DFT results

Au; LDA; unit cell volume 66.67 Å³; number of atoms in the cell 4
Ti2AlC MAX phase (space group P63/mmc); PET-MAD-S 1.6 (machine-learned potential); unit cell volume (8 atoms) 111.1 Å³; volume per atom 13.89 Å³
AlMo3Nb3Ta (space group #146); PBEsol; unit cell volume (hexagonal axes, Z = 3) 394.7 Å³
AlBNP (space group #160); PBE+D3(BJ); unit cell volume (hexagonal axes) 136.3 Å³; number of formula units Z 3
Ce3B2C3 (space group #65); r2SCAN+rVV10; unit cell volume 231.4 Å³; number of formula units Z 2
In2ScN3 (space group #156); r2SCAN; unit cell volume 91.56 Å³; number of atoms in the cell 6
tetragonal VLaO4 (space group #141); CHGNet 0.3.0 (machine-learned potential); unit cell volume 373.8 Å³; number of formula units Z 4; volume per atom 15.57 Å³
Pd2Ni2Ir4Ge3Si5 (space group #6); PBEsol; unit cell volume 226.4 Å³; number of formula units Z 1
AlBAs2 (space group #160); PET-MAD-S 1.6 (machine-learned potential); unit cell volume (hexagonal axes, 12 atoms) 218.9 Å³
ordered Zn0.5Cd0.5O (space group #187); LDA; unit cell volume 52.45 Å³; number of atoms in the cell 4
MoRu (space group R-3m); PBE; unit cell volume (hexagonal axes) 88.97 Å³; number of formula units Z 3; volume per atom 14.83 Å³
C4H5N3Se5 (space group #2); r2SCAN+D3(BJ); unit cell volume (34 atoms) 541.7 Å³; volume per atom 15.93 Å³
Al2TiMo (space group #123); HSE06; unit cell volume (4 atoms) 61.12 Å³
Pa2Pb3O8 (space group #123); r2SCAN; unit cell volume 235.9 Å³; number of formula units Z 1; volume per atom 18.15 Å³
AgLiSO4 (space group #82); PBEsol; unit cell volume (Z = 2) 192.7 Å³
Mo2ScO6 (space group #14); HSE06; unit cell volume (Z = 2) 203.4 Å³
Ga3RuScY2Ge2 (space group #38); r2SCAN; unit cell volume (18 atoms) 340.9 Å³; volume per atom 18.94 Å³
InAlSTe (space group C2); revTPSS; unit cell volume 434.5 Å³; number of formula units Z 4
ThAg2Rb2O4 (space group #12); HSE12; unit cell volume (18 atoms) 355.5 Å³; volume per atom 19.75 Å³
CuMnZr2 (space group #71); r2SCAN; unit cell volume (32 atoms) 531.8 Å³
BaAs2Bi (space group #12); PET-OMat-S (machine-learned potential); unit cell volume 522.9 Å³; number of atoms in the cell 16; volume per atom 32.68 Å³
Bi4InCuBa4 (space group #2); r2SCAN; unit cell volume (60 atoms) 2312 Å³
B4C (space group #8); r2SCAN; unit cell volume (Z = 6) 216.6 Å³; volume per atom 7.220 Å³
Al3InO6 (space group #8); PBE+D3(BJ); unit cell volume 213.8 Å³; number of formula units Z 2
NbOBr2 (space group #5); HSE06+D3; unit cell volume 374.7 Å³; number of atoms in the cell 16
Al2IrW3Ta2 (space group #99); BEEF-vdW; unit cell volume (8 atoms) 129.5 Å³
Ir2CoMn3Si6 (space group #12); r2SCAN; unit cell volume 273.1 Å³; number of atoms in the cell 24; volume per atom 11.38 Å³
HfGe2Si3N8 (space group C2); SevenNet-0 (machine-learned potential); unit cell volume (28 atoms) 312.6 Å³
WHf16Zn15O48 (space group #1); r2SCAN; unit cell volume 940.8 Å³; number of atoms in the cell 80; volume per atom 11.76 Å³
Ag2Mn3Ir (space group #6); r2SCAN; unit cell volume (6 atoms) 93.48 Å³
beta′-AgMg; PBEsol; unit cell volume (2 atoms) 35.42 Å³; volume per atom 17.71 Å³
Ba4Ag2O (space group P21/m); r2SCAN; unit cell volume (14 atoms) 556.9 Å³; volume per atom 39.78 Å³